| crystal | space group | theory | shortest Mo–O bond length [Å] | shortest Mo–F bond length [Å] | shortest Fr–F bond length [Å] |
|---|---|---|---|---|---|
| Fr2MoOF5 | I4mm | r2SCAN+U | 1.70 | 1.97 | 3.25 |